DFT results

## geikielite (TiMgO3), element: Ti
PBEsol, harmonic, at constant volume results
harmonic heat capacity at 298 K by PBEsol: 92.0 J/(mol K)
expt.: heat capacity 91.5 J/(mol K) (298 K)